Calculated properties

crystal	space group	theory	remark	result
C4Br4S3	P-1	r²SCAN+rVV10	-	unit-cell volume (22 atoms) 493.4 Å³; volume per atom 22.43 Å³
MgHg3ZnS5	R3m	HSE06	-	unit-cell volume (hexagonal axes) 722.4 Å³; number of atoms in the cell 30; volume per atom 24.08 Å³
PbLuCuS3	Cmcm	r2SCAN	-	unit-cell volume 503.5 Å³; number of formula units Z 4; volume per atom 20.98 Å³
BaRhIrSn2	F222	r2SCAN	-	unit-cell volume 483.9 Å³; number of atoms in the cell 20; volume per atom 24.20 Å³
FeCoNi2	P-3m1	r2SCAN	-	unit-cell volume (Z = 1) 43.55 Å³
TlPdF4	C2/c	r2SCAN	-	unit-cell volume 374.9 Å³; number of atoms in the cell 24
YGa2N3	Immm	PBEsol	-	unit-cell volume (12 atoms) 134.4 Å³; volume per atom 11.20 Å³
Zr2CO	C2/c	r2SCAN	-	unit-cell volume (Z = 8) 404.2 Å³; volume per atom 12.63 Å³
RhO2H	P213	r²SCAN+D4	-	unit-cell volume (Z = 4) 123.8 Å³
ZrCo3B2	P6/mmm	PBE	-	unit-cell volume (6 atoms) 62.22 Å³
NiFeCo6	Cmmm	PBEsol	-	unit-cell volume (Z = 2) 168.2 Å³
Sr2SiGeH12	R-3m	HSE06	-	unit-cell volume (hexagonal axes) 483.7 Å³; number of formula units Z 3
Li10Ba5Ge4SiO20	I-4	r2SCAN	-	unit-cell volume 1030 Å³; number of atoms in the cell 80
tetragonal lanthanum dicarbide	I4/mmm	LDA	-	unit-cell volume 96.55 Å³; number of formula units Z 2
Cr4NiGaC2	P-6m2	PBEsol	-	unit-cell volume (8 atoms) 83.05 Å³; volume per atom 10.38 Å³
LaTiBiO6	P312	r2SCAN	-	unit-cell volume (Z = 1) 128.9 Å³
Ag2InGaSeTe3	P1	AM05	-	unit-cell volume 247.3 Å³; number of formula units Z 1
YAgSn2S4	P2/m	r2SCAN	-	unit-cell volume (8 atoms) 185.0 Å³
YGaN2	R-3m	PW91	-	unit-cell volume (hexagonal axes, 12 atoms) 148.0 Å³; volume per atom 12.33 Å³
CuGa5Se8	P-42m	r²SCAN+rVV10	-	unit-cell volume 327.9 Å³; number of formula units Z 1
TFE	P21/c	rVV10	doubtful: two programs disagree under rVV10	unit-cell volume 147.1 Å³; number of formula units Z 2
Bi8NiSi7O28	P1	r2SCAN	-	unit-cell volume 599.3 Å³; number of formula units Z 1
CsYSiS4	P212121	HSEsol	-	unit-cell volume (28 atoms) 736.1 Å³
BaMgAl	P4/nmm	PBEsol	-	unit-cell volume 187.0 Å³; number of formula units Z 2
VNbCSn	P-6m2	r2SCAN	-	unit-cell volume 117.1 Å³; number of atoms in the cell 8; volume per atom 14.64 Å³
InAl3AsSb3	R3m	LDA	-	unit-cell volume (hexagonal axes) 684.0 Å³; number of atoms in the cell 24; volume per atom 28.50 Å³
Ti7Bi	I4/mmm	MACE-MPA-0 (machine-learned potential)	-	unit-cell volume (16 atoms) 287.6 Å³
Ge3Si	Pmma	HSE06	-	unit-cell volume 177.1 Å³; number of atoms in the cell 8
BaSeS	Cc	MACE-MPA-0 (machine-learned potential)	-	unit-cell volume 392.2 Å³; number of atoms in the cell 12
marshite (copper iodide)	-	r2SCAN	-	unit-cell volume (Z = 4) 218.1 Å³
Sr2HfO4	Pbam	PBEsol	-	unit-cell volume (Z = 2) 203.9 Å³
Sn3Te2Se	P-3m1	r2SCAN	-	unit-cell volume 183.2 Å³; number of formula units Z 1